Computed values

dielectric-dependent PBE0 run on amorphous Hf0.7Si0.3O2 on GaN (remark: a learned potential made the glass) finished: calculated insulator gap = 6.902 eV
dielectric-dependent PBE0 run on Si/a-Hf₀.₆Mg₀.₄O₁.₆ interface (remark: a learned potential made the glass; this method failed its lab check) finished: calculated insulator gap = 6.239 eV
dielectric-dependent PBE0 run on AlGaAs₂/a-Al₂Sn₂O₇ interface (remark: a learned potential made the glass; this method failed its lab check) finished: calculated insulator gap = 4.338 eV
dielectric-dependent PBE0 run on Si/a-Al₂Ti₂O₇ interface (remark: a learned potential made the glass; this method failed its lab check) finished: calculated insulator gap = 5.571 eV
dielectric-dependent PBE0 run on 4H-SiC/a-Tb₀.₉B₀.₁O₁.₅ interface (remark: a learned potential made the glass; 4f levels left out) finished: calculated insulator gap = 5.743 eV
dielectric-dependent PBE0 run on 3C-SiC/a-Al₀.₅Ti₀.₅O₁.₅N₀.₁₇ interface (remark: a learned potential made the glass; this method failed its lab check) finished: calculated insulator gap = 4.872 eV
dielectric-dependent PBE0 run on WS₂ monolayer/a-B₀.₉Al₀.₁O₁.₅ interface (remark: a learned potential made the glass; this method failed its lab check) finished: calculated insulator gap = 10.032 eV
dielectric-dependent PBE0 run on GaN/a-Al₀.₉Ga₀.₁O₀.₉₁N₀.₃₉ interface (remark: a learned potential made the glass) finished: calculated insulator gap = 5.119 eV
dielectric-dependent PBE0 run on 3C-SiC/a-Al₀.₇Y₀.₃O₁.₅ interface (remark: a learned potential made the glass; this method failed its lab check) finished: calculated insulator gap = 6.579 eV
dielectric-dependent PBE0 run on Ge/a-Ga₀.₇Zr₀.₃O₁.₆₅ interface (remark: a learned potential made the glass; this method failed its lab check) finished: calculated insulator gap = 5.301 eV
dielectric-dependent PBE0 run on GaN/a-Zn₀.₉Ge₀.₁O₁.₁ interface (remark: a learned potential made the glass) finished: calculated insulator gap = 3.402 eV
dielectric-dependent PBE0 run on 4H-SiC/a-Al₀.₈Hf₀.₂O₁.₆ interface (remark: a learned potential made the glass) finished: calculated insulator gap = 7.077 eV
dielectric-dependent PBE0 run on MoS₂ monolayer/a-Mg₀.₇Hf₀.₃O₁.₃ interface (remark: a learned potential made the glass; this method failed its lab check) finished: calculated insulator gap = 5.996 eV
dielectric-dependent PBE0 run on 4H-SiC/a-Ti₀.₇Ta₀.₃O₂.₁₅ interface (remark: a learned potential made the glass) finished: calculated insulator gap = 4.88 eV
dielectric-dependent PBE0 run on 4H-SiC/a-SiO₀.₄₄N₁.₀₄ interface (remark: a learned potential made the glass) finished: calculated insulator gap = 5.788 eV
dielectric-dependent PBE0 run on GaP/a-Hf₀.₆Si₀.₄O₂ interface (remark: a learned potential made the glass; this method failed its lab check) finished: calculated insulator gap = 7.376 eV
dielectric-dependent PBE0 run on Si/a-Ta₀.₈Sc₀.₂O₁.₆₇N₀.₄₂ interface (remark: a learned potential made the glass; this method failed its lab check) finished: calculated insulator gap = 4.236 eV
dielectric-dependent PBE0 run on 4H-SiC/a-Ga₀.₈Al₀.₂O₁.₅ interface (remark: a learned potential made the glass) finished: calculated insulator gap = 5.012 eV